Computed values

Within LDA, Ba₂Cu₄Sn₃Bi (P4̄m2) is found to have a volume of the conventional unit cell of 226.4 Å³ and a number of atoms in the cell of 10.